{"formula": "tetragonal scheelite bismuth vanadium tetraoxide(001) surface", "case": "thickness t = 5.8 Å", "xc": "DFT (r2SCAN)", "remark": "doubtful", "minimum atomic pair distance r_min [Å]": 1.657}
{"formula": "divanadium pentoxide", "sg": "No. 62", "case": "neutral vanadium vacancy (5-fold site), O-rich limit, 28-atom supercell", "xc": "DFT (PBE)", "formation energy E_f [eV]": 3.85}